r2SCAN meta-GGA run on Mn4Al7 (space group I4/mmm) finished: unit cell volume = 316.8 Å³, number of formula units Z = 2
rev-vdW-DF2 run on W2P3 (tungsten phosphide) (space group P-6m2) finished: cell volume V = 78.52 Å³, number of atoms in the cell = 5
r2SCAN meta-GGA run on SrIr4Si3 (strontium iridium silicide) (space group P4/mmm) finished: conventional cell volume (Z = 1) = 132.6 Å³
r2SCAN meta-GGA run on CsBrF2 (space group Pnma) finished: unit cell volume = 435.7 Å³, number of atoms in the cell = 16
BEEF-vdW run on NbSn3S8 (space group P-3m1) finished: cell volume = 300.1 Å³, number of atoms in the cell = 12
GGA-PBE run on ordered Zr0.5Ti0.5O2 (space group I-4m2) (remark: doubtful) finished: volume of the conventional unit cell (12 atoms) = 156.8 Å³
r2SCAN meta-GGA run on Sr8Pa3RuF44 (strontium protactinium ruthenium fluoride) (space group P1) finished: unit cell volume (56 atoms) = 906.1 Å³, volume per atom = 16.18 Å³
MS2 run on Ni2MnIn (space group Fm-3m) finished: cell volume (16 atoms) = 215.8 Å³
MACE-MPA-0 (machine-learned potential) run on LiAl2NbO6 (space group R3) finished: unit cell volume (hexagonal axes) = 295.9 Å³, number of atoms in the cell = 30
GFN1-xTB (tight binding) run on AlB5As6 (space group Amm2) finished: volume of the unit cell = 435.4 Å³, number of atoms in the cell = 24
GGA-PBEsol run on ordered Sn0.5Si0.5O2 (space group Cmmm) finished: cell volume V = 119.4 Å³, number of atoms in the cell = 12
r2SCAN+U run on Ti2V2O9 (titanium vanadium oxide) (space group C2/c) finished: unit cell volume = 539.2 Å³, number of atoms in the cell = 52
r2SCAN meta-GGA run on SrBaSi (strontium barium silicide) (space group P4_2/mmc) finished: cell volume = 240.3 Å³, number of atoms in the cell = 6, volume per atom = 40.05 Å³
GGA-PBEsol run on Zr5S4 (zirconium sulfide) (space group I4/m) finished: cell volume V (Z = 2) = 358.3 Å³
PET-OMAD-S+D3(BJ) (machine-learned potential) run on BrF3 (bromine trifluoride) (space group Cmc2_1) finished: volume of the conventional unit cell (16 atoms) = 264.4 Å³, volume per atom = 16.52 Å³
r2SCAN+rVV10 run on Li2Si4O9 (lithium tetrasilicate) (space group Ccc2) finished: unit-cell volume = 725.4 Å³, number of formula units Z = 4